Computed values

zirconium cobalt arsenide Zr$_{4}$Co$_{2}$As$_{5}$ (space group P$\bar{3}$m1)
functional: r2SCAN
formation energy: -0.90 eV/atom

Ba3IrO6 (space group C2/m), +2.4% biaxial strain in the (010) plane, other dimensions held
functional: mBEEF
largest spin moment on one atom: 1.583 μB

rubidium magnesium zinc selenide Rb$_{2}$MgZn$_{2}$Se$_{4}$ (space group C2/m)
functional: r2SCAN
mean distance from Rb to its 14 nearest neighbours: 3.751 Å

ordered Hf$_{0.25}$Zr$_{0.75}$N (space group Pm$\bar{3}$m), (2 1 0) surface, top layer a half layer of Zr$_{2}$N$_{2}$, then HfZrN$_{2}$
functional: r2SCAN
mean surface energy: 2.36 J/m²
mean tensile surface stress averaged over directions: 2.0 N/m

barium copper protactinium selenide Ba$_{2}$Cu$_{2}$PaSe$_{5}$ (space group C2/m)
functional: HSE06
theoretical band gap: 1.36 eV

copper indium aluminum sulfide Cu$_{2}$InAlS$_{4}$ (space group I$\bar{4}$2m)
functional: r2SCAN
mean on site force constant (Cu): 59 N/m
mean on site force constant (In): 155 N/m
mean on site force constant (Al): 196 N/m
mean on site force constant (S): 159 N/m

lanthanum cobalt rhodium boride La$_{2}$Co$_{2}$Rh$_{3}$B$_{4}$ (space group Fmmm)
functional: r2SCAN
shear modulus: 95.3 GPa
Young's modulus: 244 GPa
Poisson ratio: 0.28
density: 8.50 g/cm³
hydrostatic bulk modulus: 184 GPa
universal anisotropy index: 0.06

Pb4Fe3O8Cl (space group P4/mmm)
functional: r²SCAN+U
hole mass (in the ab plane): 0.69 m_e